First-principles data

compound	space group	system	experiment	method	remark	result
Y3SiS2	#71	-	-	r²SCAN	-	E above hull 0.0 meV per atom; cohesive energy per atom 5.70 eV/atom; DOS at the Fermi level 0.26 per eV per atom; bare Sommerfeld coefficient 3.72 mJ/(mol K²); ρ 4.39 g cm⁻³
skutterudite CeOs4P12	-	-	-	r²SCAN	-	S_vib(50 K) 20 J/(mol K); S_vib(100 K) 83 J/(mol K); S_vib(200 K) 238 J/(mol K); S_vib(298 K) 367 J/(mol K); S_vib(600 K) 638 J/(mol K); S_vib(1000 K) 848 J/(mol K)
CoNi4Ir	#2	-	-	r²SCAN	-	E above hull 17 meV per atom; cohesive energy per atom 5.08 eV/atom; DOS at the Fermi level 0.82 per eV per atom; bare Sommerfeld coefficient 11.52 mJ/(mol K²); ρ 11.86 g cm⁻³; ΔHf (incl. SOC) -0.001 eV/atom
Fe2Si	#189	-	-	PBEsol+DMFT	-	γel 54.39 mJ/(mol K²)
MnFeCo2Ir2Ga2	#115	-	-	r²SCAN	-	E above hull 0.0 meV per atom; cohesive energy per atom 5.04 eV/atom; DOS at the Fermi level 0.29 per eV per atom; bare Sommerfeld coefficient 5.44 mJ/(mol K²); ρ 12.18 g cm⁻³; ΔHf (incl. SOC) -0.376 eV/atom
CaFeTeO6	#149	-	-	r2SCAN+U	Force constants that were fitted to randomly displaced supercells do give a clearly imaginary mode, which these waves may have missed	S_vib(50 K) 9.0 J/(mol K); S_vib(100 K) 36.9 J/(mol K); S_vib(200 K) 102.6 J/(mol K); S_vib(298 K) 162.0 J/(mol K); S_vib(600 K) 294.3 J/(mol K); S_vib(1000 K) 403.2 J/(mol K)
LaRuSiN	P4/nmm	-	-	r²SCAN	-	E above hull 0.0 meV per atom; cohesive energy per atom 6.14 eV/atom; DOS at the Fermi level 0.22 per eV per atom; bare Sommerfeld coefficient 2.12 mJ/(mol K²); ρ 7.04 g cm⁻³
Mo3S4	#148	-	-	r²SCAN	-	Cv(50 K) 25.9 J/(mol K); Cv(100 K) 74.2 J/(mol K); Cv(200 K) 132.3 J/(mol K); Cv(298 K) 152.6 J/(mol K); Cv(600 K) 168.7 J/(mol K); Cv(1000 K) 172.2 J/(mol K)
CrPd15Cu4	#123	-	-	r²SCAN	-	E above hull 4 meV per atom; cohesive energy per atom 4.11 eV/atom; DOS at the Fermi level 1.18 per eV per atom; bare Sommerfeld coefficient 55.4 mJ/(mol K²); ρ 11.09 g cm⁻³
Er2NiAs2	P63/mmc	-	-	r²SCAN	-	E above hull 27 meV per atom; DOS at the Fermi level 0.22 per eV per atom; bare Sommerfeld coefficient 2.55 mJ/(mol K²); ρ 9.05 g cm⁻³
bcc Fe	-	-	heat capacity = 25.1 J/(mol K) (solid)	r2SCAN, quasi-harmonic to first order, at constant pressure, with the electrons' part, if any	-	CP (r²SCAN, T = 300 K) 23.8 J/(mol K)
VRuPtAu	Pmmm	+1.5% biaxial strain in the (100) plane	-	PBEsol+DMFT	-	γel 19.928 mJ/(mol K²)
LaTiSbO6	#149	-	-	r2SCAN, harmonic, at constant volume	-	harmonic phonon specific heat Cph at 298 K using the r2SCAN functional 170.1 J/(mol K)
Ta5Mo4(100) surface	#139	4.8 Å film	-	PBEsol+DMFT	-	γel 30.051 mJ/(mol K²)
CaLa5Zn3	#193	-	-	r²SCAN	-	E above hull 59 meV per atom; cohesive energy per atom 3.08 eV/atom; DOS at the Fermi level 1.06 per eV per atom; bare Sommerfeld coefficient 22.50 mJ/(mol K²); ρ 5.85 g cm⁻³
CaNiPdGeSi	Pma2	2 + 2 superlattice	-	PBEsol+DMFT	-	γel 5.360 mJ/(mol K²)
Mg2Rh2PdZn5	#127	-	-	r²SCAN	-	E above hull 75 meV per atom; cohesive energy per atom 2.97 eV/atom; DOS at the Fermi level 0.38 per eV per atom; bare Sommerfeld coefficient 8.9 mJ/(mol K²); ρ 7.40 g cm⁻³
PdCo8	#139	-	-	PBEsol+DMFT	-	γel 163.98 mJ/(mol K²)
Ni2RhCu6	#187	-	-	r²SCAN	-	E above hull 95 meV per atom; cohesive energy per atom 4.14 eV/atom; DOS at the Fermi level 0.54 per eV per atom; bare Sommerfeld coefficient 11.34 mJ/(mol K²); ρ 9.46 g cm⁻³
Na3Fe2S4	Pnma	-	-	r²SCAN	-	S_vib(50 K) 27.9 J/(mol K); S_vib(100 K) 92.7 J/(mol K); S_vib(200 K) 205.2 J/(mol K); S_vib(298 K) 284.4 J/(mol K); S_vib(600 K) 434.7 J/(mol K); S_vib(1000 K) 547.2 J/(mol K)
YCuAg	P21/c	-	-	r²SCAN	-	E above hull 19 meV per atom; cohesive energy per atom 3.89 eV/atom; DOS at the Fermi level 0.64 per eV per atom; bare Sommerfeld coefficient 4.53 mJ/(mol K²); ρ 7.33 g cm⁻³
CaNi(AsO4)(OH)	P212121	-	-	r2SCAN+U	-	Cv(50 K) 19.8 J/(mol K); Cv(100 K) 63.0 J/(mol K); Cv(200 K) 121.5 J/(mol K); Cv(298 K) 153.9 J/(mol K); Cv(600 K) 194.4 J/(mol K); Cv(1000 K) 208.8 J/(mol K)
MgRuB2	#62	-	-	r²SCAN	-	E above hull 69 meV per atom; cohesive energy per atom 5.33 eV/atom; DOS at the Fermi level 0.23 per eV per atom; bare Sommerfeld coefficient 2.20 mJ/(mol K²); ρ 5.61 g cm⁻³
LuScTi4Co6	I4/mmm	at 7.5 GPa	-	PBEsol+DMFT	-	γel 47.09 mJ/(mol K²)
Y2Pt3PdSi2	#156	-	-	PBEsol+DMFT	-	γel 8.592 mJ/(mol K²)
RuNi2Al3	#123	-	-	r²SCAN	-	S(298.15 K) 145.92 J/(mol K)
AgRh2F12	#2	-	-	r2SCAN+rVV10	-	E above hull 0.0 meV per atom; cohesive energy per atom 3.23 eV/atom; DOS at the Fermi level 0.17 per eV per atom; bare Sommerfeld coefficient 6.0 mJ/(mol K²); ρ 4.58 g cm⁻³
Y4BCl5	#12	-	-	r2SCAN+rVV10	-	E above hull 10 meV per atom; cohesive energy per atom 5.03 eV/atom; DOS at the Fermi level 0.35 per eV per atom; bare Sommerfeld coefficient 8.2 mJ/(mol K²); ρ 3.75 g cm⁻³
Pt	Fm-3m	-	standard entropy = 9.95 cal/(mol K) (Ag type (fcc), 298 K)	r²SCAN	-	S_vib(50 K) 6.0 J/(mol K); S_vib(100 K) 16.8 J/(mol K); S_vib(200 K) 32.0 J/(mol K); S_vib(298 K) 41.5 J/(mol K); S_vib(600 K) 58.7 J/(mol K); S_vib(1000 K) 71.3 J/(mol K)
Ba3AgTe2O9	#164	-	-	r²SCAN	-	E above hull 59 meV per atom; cohesive energy per atom 4.56 eV/atom; DOS at the Fermi level 0.06 per eV per atom; bare Sommerfeld coefficient 2.1 mJ/(mol K²); ρ 6.73 g cm⁻³; ΔHf (incl. SOC) -1.945 eV/atom
LaYSe2	#166	-	-	r2SCAN+rVV10	-	E above hull 0.0 meV per atom; cohesive energy per atom 5.66 eV/atom; DOS at the Fermi level 0.52 per eV per atom; bare Sommerfeld coefficient 4.88 mJ/(mol K²); ρ 6.22 g cm⁻³
YPtAuZn	R3m	-	-	r²SCAN	-	E above hull 71 meV per atom; cohesive energy per atom 4.51 eV/atom; DOS at the Fermi level 0.46 per eV per atom; bare Sommerfeld coefficient 4.36 mJ/(mol K²); ρ 11.65 g cm⁻³; ΔHf (incl. SOC) -0.832 eV/atom